{"compound": "monoclinic Y2CoReCSi2", "space_group": "Cm", "method": "r²SCAN", "unit cell volume [Å³]": 228.7, "number of formula units Z": 2}